Simulation summary

[the study of adsorption in HSE06+D4 (starting from r²SCAN's structures)] intermetallic Hf₃Ni₅(001) slab in Cmcm: OH adsorption energy (HSE06+D4) = -2.00 eV, ΔE_ads of Cl (HSE06-D4) = -2.50 eV, HSE06-D4 adsorption energy of Cl relative to that of OH = -0.49 eV